formula & symmetry & method & result \\
\hline
CaLa2MgCo & P4/mmm & DFT-r2SCAN & Bader partial charge averaged over Ca sites 0.92 e; Bader partial charge averaged over La sites 0.57 e; Bader partial charge averaged over Mg sites 0.72 e; Bader partial charge averaged over Co sites -2.60 e \\
NaBNH5 & Pbca, no. 61 & r2SCAN+rVV10 & Bader partial charge averaged over Na sites 0.87 e; Bader partial charge averaged over B sites 1.95 e; Bader partial charge averaged over N sites -1.48 e; Bader partial charge averaged over H sites -0.27 e \\
HfPS & Immm, no. 71 & DFT-r2SCAN & Bader partial charge averaged over Hf sites 2.03 e; Bader partial charge averaged over P sites -0.91 e; Bader partial charge averaged over S sites -1.12 e \\
Zr-Fe-Pd compound Zr6FePd2 & P-62m, no. 189 & DFT-r2SCAN & Bader partial charge averaged over Zr sites 0.97 e; Bader partial charge averaged over Fe sites -2.00 e; Bader partial charge averaged over Pd sites -1.91 e \\
Y-Ru-Zn compound Y6Ru5Zn & Cmmm, no. 65 & DFT-r2SCAN & Bader partial charge averaged over Y sites 1.50 e; Bader partial charge averaged over Ru sites -1.63 e; Bader partial charge averaged over Zn sites -0.88 e \\
FeTiAsO6 & P-31c, no. 163 & r2SCAN+U & Bader partial charge averaged over Fe sites 2.02 e; Bader partial charge averaged over Ti sites 2.39 e; Bader partial charge averaged over As sites 2.89 e; Bader partial charge averaged over O sites -1.22 e \\
Y-Mg-Cu compound Y4MgCu & F-43m, no. 216 & DFT-r2SCAN & Bader partial charge averaged over Y sites 0.96 e; Bader partial charge averaged over Cu sites -2.43 e \\
Sr2PdAlO6 & I4/m & DFT-r2SCAN & Bader partial charge averaged over Sr sites 1.63 e; Bader partial charge averaged over Pd sites 1.63 e; Bader partial charge averaged over Al sites 2.60 e; Bader partial charge averaged over O sites -1.25 e \\
Na2CO3 & C2/m, no. 12 & DFT-r2SCAN & Bader partial charge averaged over Na sites 0.89 e; Bader partial charge averaged over C sites 2.33 e; Bader partial charge averaged over O sites -1.37 e \\
CuTaO3 & Pnma & DFT-r2SCAN & Bader partial charge averaged over Cu sites 0.80 e; Bader partial charge averaged over Ta sites 3.01 e; Bader partial charge averaged over O sites -1.27 e \\
LaCuGa5 & P4/mmm & DFT-r2SCAN & Bader partial charge averaged over La sites 1.25 e; Bader partial charge averaged over Cu sites -0.38 e; Bader partial charge averaged over Ga sites -0.17 e \\
La2In3Sn3 & Pmmm & DFT-r2SCAN & Bader partial charge averaged over La sites 1.29 e; Bader partial charge averaged over In sites -0.28 e; Bader partial charge averaged over Sn sites -0.58 e \\